Crystal  Space group  Case  Functional  DMFT magnetic-ion character of the band-edge states (lesser of the two edge values, 0 if there is no gap or a broad band defines it) [%]  Electronic heat capacity coefficient by DMFT [mJ/(mol K²)]
HfNiSi  No. 62  double counting: fixed, bands: r2scan, kelvin: 600  r²SCAN+DMFT at 600 K with a fixed double counting  0.00  0.9
NaFe4As12  No. 204  double counting: fixed, bands: r2scan, kelvin: 600  r²SCAN+DMFT at 600 K with a fixed double counting  0.00  104
CaIr2Ge2  No. 139  -  r²SCAN+DMFT at 600 K with a fixed double counting  0.00  2.85
V4AlC3 MAX phase  -  -  PBEsol+DMFT at 600 K with a fixed double counting  0.00  8.16